crystal, symmetry, theory, remark, total magnetic moment [μB per formula unit]
GdTe, P-6m2, r²SCAN, -, 7.95
carrollite (copper cobalt sulfide), -, r²SCAN, -, 0.00
LiY, No. 194, r²SCAN, -, 0.00
CrTiAs2, No. 164, HSE, -, 0.00
NaFeF3 (sodium iron trifluoride), No. 63, r²SCAN, -, 0.00
MgCr5Te3Se5, No. 8, optB88-vdW, another spin order may be lower, 16.00
ZrGeO4, I41/a, r²SCAN, -, 0.00
GdFe2Ge2, No. 139, r²SCAN, doubtful, 11.73